Within r2SCAN, Nb2CuAcO7 (I-4m2) is found to have a net moment per formula unit of 0.00 μB.
Within r²SCANh, Sn7TiZn8Cu16S32 (Cm) is found to have a net moment per formula unit of 0.00 μB.
Within r2SCAN, IrTh3Se2 (C2/m) is found to have a net moment per formula unit of 0.00 μB.
Within r2SCAN, Ni8Hf (I4/mmm) is found to have a net moment per formula unit of 3.44 μB.
Within r2SCAN, SnLi2Se2Cl2 (R-3m) is found to have a net moment per formula unit of 0.00 μB.
Fe3Sc2Si4 (P21/c) was studied in r2SCAN, where its net moment per formula unit equals 0.00 μB.
Al3Ti5C (P63/mcm) was studied in PBEsol, where its net moment per formula unit equals 0.00 μB.
B20 manganese silicide was studied in r²SCAN+rVV10, where its net moment per formula unit equals 2.00 μB.